DFT results

| Compound | Symmetry | Theory | Result |
|---|---|---|---|
| RhRu₄V₅ | P4/mmm, #123 | r2SCAN meta-GGA | energy above the convex hull 45 meV per atom; atomisation energy per atom 5.70 eV/atom; density of states at the Fermi level 0.96 per eV per atom; bare Sommerfeld coefficient 22.7 mJ/(mol K²); D_calc 9.34 g/cm3 |
| ordered CuSiAs₀.₅P₁.₅ | C2, #5 | r2SCAN meta-GGA | energy above the convex hull 67 meV per atom; atomisation energy per atom 3.91 eV/atom; density of states at the Fermi level 0.52 per eV per atom; bare Sommerfeld coefficient 4.92 mJ/(mol K²); D_calc 3.99 g/cm3 |
| Cu₂In₃Sr | Cmcm, #63 | r2SCAN meta-GGA | energy above the convex hull 79 meV per atom; atomisation energy per atom 3.06 eV/atom; density of states at the Fermi level 0.21 per eV per atom; bare Sommerfeld coefficient 2.94 mJ/(mol K²); D_calc 6.93 g/cm3 |
| ordered CuGe₀.₅Si₀.₅As₂ | I4̄, #82 | r2SCAN meta-GGA | energy above the convex hull 40 meV per atom; atomisation energy per atom 3.51 eV/atom; density of states at the Fermi level 0.52 per eV per atom; bare Sommerfeld coefficient 4.88 mJ/(mol K²); D_calc 5.26 g/cm3 |
| Al₆Ga₂Zr | C2/m, #12 | r2SCAN meta-GGA | energy above the convex hull 100 meV per atom; atomisation energy per atom 3.81 eV/atom; density of states at the Fermi level 0.34 per eV per atom; bare Sommerfeld coefficient 7.11 mJ/(mol K²); D_calc 4.28 g/cm3 |
| Fe₂Sc₃Si₃ | Cmcm, #63 | r2SCAN meta-GGA | energy above the convex hull 4 meV per atom; atomisation energy per atom 5.10 eV/atom; density of states at the Fermi level 0.35 per eV per atom; bare Sommerfeld coefficient 6.64 mJ/(mol K²); D_calc 4.29 g/cm3 |
| Rh₃SiY₄ | Pmm2, #25 | r2SCAN meta-GGA | energy above the convex hull 60 meV per atom; atomisation energy per atom 5.53 eV/atom; density of states at the Fermi level 0.52 per eV per atom; bare Sommerfeld coefficient 9.76 mJ/(mol K²); D_calc 6.67 g/cm3 |
| Rb5ThO5 | C2/m | r2SCAN meta-GGA | energy above the convex hull 78 meV per atom; atomisation energy per atom 4.08 eV/atom; density of states at the Fermi level 0.75 per eV per atom; bare Sommerfeld coefficient 19.5 mJ/(mol K²); D_calc 4.93 g/cm3; formation energy E_f calculated with spin–orbit coupling (SOC) -1.933 eV/atom |
| AuCSbSc₄ | Cmcm, #63 | r2SCAN meta-GGA | energy above the convex hull 35 meV per atom; atomisation energy per atom 5.10 eV/atom; density of states at the Fermi level 0.47 per eV per atom; bare Sommerfeld coefficient 7.77 mJ/(mol K²); D_calc 6.02 g/cm3; formation energy E_f calculated with spin–orbit coupling (SOC) -0.870 eV/atom |
| O₈TeTlV₂ | C2/m, #12 | r2SCAN meta-GGA | energy above the convex hull 57 meV per atom; atomisation energy per atom 4.89 eV/atom; density of states at the Fermi level 0.19 per eV per atom; bare Sommerfeld coefficient 5.5 mJ/(mol K²); D_calc 4.68 g/cm3; formation energy E_f calculated with spin–orbit coupling (SOC) -1.830 eV/atom |
| Ni₃Sc | Pm3̄m, #221 | r2SCAN meta-GGA | energy above the convex hull 38 meV per atom; atomisation energy per atom 4.86 eV/atom; density of states at the Fermi level 0.72 per eV per atom; bare Sommerfeld coefficient 6.80 mJ/(mol K²); D_calc 7.41 g/cm3 |
| ordered Hf₀.₅Zr₀.₅AsSe | Imm2, #44 | r2SCAN meta-GGA | energy above the convex hull 23 meV per atom; atomisation energy per atom 5.04 eV/atom; density of states at the Fermi level 0.14 per eV per atom; bare Sommerfeld coefficient 0.96 mJ/(mol K²); D_calc 7.83 g/cm3; formation energy E_f calculated with spin–orbit coupling (SOC) -1.233 eV/atom |
| F₆OsYb | Fm3̄m, #225 | r2SCAN meta-GGA | energy above the convex hull 155 meV per atom; atomisation energy per atom 4.70 eV/atom; density of states at the Fermi level 0.76 per eV per atom; bare Sommerfeld coefficient 14.32 mJ/(mol K²); D_calc 5.45 g/cm3; formation energy E_f calculated with spin–orbit coupling (SOC) -2.794 eV/atom |
| RbTl2NpCl8 | P2/m | r2SCAN+rVV10 | energy above the convex hull 110 meV per atom; atomisation energy per atom 3.46 eV/atom; density of states at the Fermi level 0.16 per eV per atom; bare Sommerfeld coefficient 4.7 mJ/(mol K²); D_calc 4.54 g/cm3; formation energy E_f calculated with spin–orbit coupling (SOC) -1.682 eV/atom |
| Cu₂MnNa₂Se₄ | C2/m, #12 | r2SCAN meta-GGA | energy above the convex hull 18 meV per atom; atomisation energy per atom 3.33 eV/atom; density of states at the Fermi level 0.51 per eV per atom; bare Sommerfeld coefficient 10.89 mJ/(mol K²); D_calc 4.96 g/cm3 |
| BaSrCa2In2 | P-3m1 | r2SCAN meta-GGA | energy above the convex hull 59 meV per atom; atomisation energy per atom 2.53 eV/atom; density of states at the Fermi level 0.77 per eV per atom; bare Sommerfeld coefficient 10.80 mJ/(mol K²); D_calc 3.98 g/cm3 |